YNbC2 (space group R-3m) was studied in PET-OMat-S (machine-learned potential), where its unit cell volume (hexagonal axes) equals 159.8 Å³ and its number of formula units Z equals 3.
Within DFT-HSE06, HfTaVSi6 (space group P2) is found to have a unit cell volume of 128.5 Å³ and a number of formula units Z of 1.
Within DFT-r2SCAN, CaMgIn2O5 (space group Pbam) is found to have a volume of the unit cell of 434.2 Å³ and a number of atoms in the cell of 36.
Within r2SCAN50, Ga3AlPSb3 (space group Pmm2) is found to have a volume of the unit cell (8 atoms) of 206.5 Å³.